At the r²SCAN+U level, monoclinic Co3YO6 in No. 12 (at 300 K) shows a frequency ω at which the normalized cumulative κ_L reaches 50% of 164 cm-1 and a frequency ω at which the normalized cumulative κ_L reaches 90% of 334 cm-1.

At the DFT (r2SCAN) level, Cd3ZnO4 in Pmn21 (at 300 K) shows a frequency ω at which the normalized cumulative κ_L reaches 50% of 52 cm-1 and a frequency ω at which the normalized cumulative κ_L reaches 90% of 118 cm-1.

According to DFT (r2SCAN), orthorhombic MnMgBaS3 in No. 63 (at 300 K) has a frequency ω at which the normalized cumulative κ_L reaches 50% of 53 cm-1 and a frequency ω at which the normalized cumulative κ_L reaches 90% of 175 cm-1.

At the DFT (r2SCAN) level, triclinic WLuO4Cl in No. 2 (at 600 K) shows a frequency ω at which the normalized cumulative κ_L reaches 50% of 42 cm-1 and a frequency ω at which the normalized cumulative κ_L reaches 90% of 270 cm-1.

According to DFT (r2SCAN), orthorhombic ZnCu2SiSe2S2 in No. 42 (at 300 K) has a frequency ω at which the normalized cumulative κ_L reaches 50% of 38 cm-1 and a frequency ω at which the normalized cumulative κ_L reaches 90% of 64 cm-1.

At the r²SCAN+U level, rhombohedral ScFe2BiO6 in No. 146 (at 300 K) shows a frequency ω at which the normalized cumulative κ_L reaches 50% of 45 cm-1 and a frequency ω at which the normalized cumulative κ_L reaches 90% of 204 cm-1.

At the DFT (r2SCAN) level, CaTe2O5 in P21/c (at 300 K) shows a frequency ω at which the normalized cumulative κ_L reaches 50% of 33 cm-1 and a frequency ω at which the normalized cumulative κ_L reaches 90% of 176 cm-1.

According to DFT (r2SCAN), monoclinic Ni4B3 in No. 15 (at 600 K) has a frequency ω at which the normalized cumulative κ_L reaches 50% of 83 cm-1 and a frequency ω at which the normalized cumulative κ_L reaches 90% of 202 cm-1.

At the r²SCAN+rVV10 level, orthorhombic Al4ZnS7 in No. 31 (at 300 K) shows a frequency ω at which the normalized cumulative κ_L reaches 50% of 39 cm-1 and a frequency ω at which the normalized cumulative κ_L reaches 90% of 163 cm-1.

According to r²SCAN+rVV10, rhombohedral YLa3Rb4S8 in No. 166 (at 300 K) has a frequency ω at which the normalized cumulative κ_L reaches 50% of 44 cm-1 and a frequency ω at which the normalized cumulative κ_L reaches 90% of 95 cm-1.

At the DFT (r2SCAN) level, Ta2Pt3S8 in Pbam (at 300 K) shows a frequency ω at which the normalized cumulative κ_L reaches 50% of 51 cm-1 and a frequency ω at which the normalized cumulative κ_L reaches 90% of 123 cm-1.

According to DFT (r2SCAN), trigonal Na5AlP2O8F2 in No. 147 (at 300 K) has a frequency ω at which the normalized cumulative κ_L reaches 50% of 53 cm-1 and a frequency ω at which the normalized cumulative κ_L reaches 90% of 235 cm-1.

According to DFT (r2SCAN), Sr6Co(CN2)2N3 in P21212 (at 300 K) has a frequency ω at which the normalized cumulative κ_L reaches 50% of 50 cm-1 and a frequency ω at which the normalized cumulative κ_L reaches 90% of 161 cm-1.

At the DFT (r2SCAN) level, hexagonal AlMgY3S7 in No. 173 (at 600 K) shows a frequency ω at which the normalized cumulative κ_L reaches 50% of 45 cm-1 and a frequency ω at which the normalized cumulative κ_L reaches 90% of 148 cm-1.

According to DFT (r2SCAN), hexagonal AlMgLa3S7 in No. 173 (at 300 K) has a frequency ω at which the normalized cumulative κ_L reaches 50% of 37 cm-1 and a frequency ω at which the normalized cumulative κ_L reaches 90% of 124 cm-1.

At the DFT (r2SCAN) level, InPS4 in I-4 (at 300 K) shows a frequency ω at which the normalized cumulative κ_L reaches 50% of 41 cm-1 and a frequency ω at which the normalized cumulative κ_L reaches 90% of 64 cm-1.

According to DFT (r2SCAN), tetragonal Zn4O3S in No. 121 (at 300 K) has a frequency ω at which the normalized cumulative κ_L reaches 50% of 56 cm-1 and a frequency ω at which the normalized cumulative κ_L reaches 90% of 138 cm-1.

At the DFT (r2SCAN) level, tetragonal Be2BaN2 in No. 140 (at 600 K) shows a frequency ω at which the normalized cumulative κ_L reaches 50% of 313 cm-1 and a frequency ω at which the normalized cumulative κ_L reaches 90% of 547 cm-1.

At the DFT (r2SCAN) level, cubic Cr4AlAgS8 in No. 216 (at 600 K) shows a frequency ω at which the normalized cumulative κ_L reaches 50% of 40 cm-1 and a frequency ω at which the normalized cumulative κ_L reaches 90% of 170 cm-1.

At the DFT (r2SCAN) level, BaCuInF7 in C2/c (at 300 K) shows a frequency ω at which the normalized cumulative κ_L reaches 50% of 42 cm-1 and a frequency ω at which the normalized cumulative κ_L reaches 90% of 146 cm-1.

According to DFT (r2SCAN), monoclinic AuAsO4 in No. 15 (at 600 K) has a frequency ω at which the normalized cumulative κ_L reaches 50% of 44 cm-1 and a frequency ω at which the normalized cumulative κ_L reaches 90% of 185 cm-1.

According to DFT (r2SCAN), orthorhombic VCu3Te2Se2 in No. 35 (at 600 K) has a frequency ω at which the normalized cumulative κ_L reaches 50% of 35 cm-1 and a frequency ω at which the normalized cumulative κ_L reaches 90% of 67 cm-1.

According to DFT (r2SCAN), orthorhombic GaCa3P3 in No. 64 (at 300 K) has a frequency ω at which the normalized cumulative κ_L reaches 50% of 45 cm-1 and a frequency ω at which the normalized cumulative κ_L reaches 90% of 137 cm-1.

According to DFT (r2SCAN), alpha-Dy2S3 (at 600 K) has a frequency ω at which the normalized cumulative κ_L reaches 50% of 51 cm-1 and a frequency ω at which the normalized cumulative κ_L reaches 90% of 120 cm-1.

At the r²SCAN+rVV10 level, trigonal PtCdCl6 in No. 163 (at 300 K) shows a frequency ω at which the normalized cumulative κ_L reaches 50% of 27 cm-1 and a frequency ω at which the normalized cumulative κ_L reaches 90% of 60 cm-1.

At the DFT (r2SCAN) level, BaPt2S3 in P41212 (at 300 K) shows a frequency ω at which the normalized cumulative κ_L reaches 50% of 39 cm-1 and a frequency ω at which the normalized cumulative κ_L reaches 90% of 337 cm-1.

According to DFT (r2SCAN), trigonal RhNaRb2H6 in No. 164 (at 300 K) has a frequency ω at which the normalized cumulative κ_L reaches 50% of 42 cm-1 and a frequency ω at which the normalized cumulative κ_L reaches 90% of 117 cm-1.

According to DFT (r2SCAN), triclinic Ba3Si2B6O16 in No. 2 (at 600 K) has a frequency ω at which the normalized cumulative κ_L reaches 50% of 66 cm-1 and a frequency ω at which the normalized cumulative κ_L reaches 90% of 475 cm-1.

According to DFT (r2SCAN), monoclinic TiSi2O6 in No. 15 (at 300 K) has a frequency ω at which the normalized cumulative κ_L reaches 50% of 93 cm-1 and a frequency ω at which the normalized cumulative κ_L reaches 90% of 286 cm-1.

At the r²SCAN+rVV10 level, triclinic Al2MgTe3Se in No. 1 (at 300 K) shows a frequency ω at which the normalized cumulative κ_L reaches 50% of 35 cm-1 and a frequency ω at which the normalized cumulative κ_L reaches 90% of 82 cm-1.

According to r²SCAN+rVV10, BiCuP2Se6 in R-3 (at 300 K) has a frequency ω at which the normalized cumulative κ_L reaches 50% of 31 cm-1 and a frequency ω at which the normalized cumulative κ_L reaches 90% of 56 cm-1.

According to DFT (r2SCAN), monoclinic CaAs2 in No. 11 (at 300 K) has a frequency ω at which the normalized cumulative κ_L reaches 50% of 56 cm-1 and a frequency ω at which the normalized cumulative κ_L reaches 90% of 147 cm-1.